BaSrCa2 (space group Cm)
functional: DFT (r2SCAN)
asymmetry parameter η of the Ba EFG tensor: 0.86
asymmetry parameter η of the Sr EFG tensor: 0.70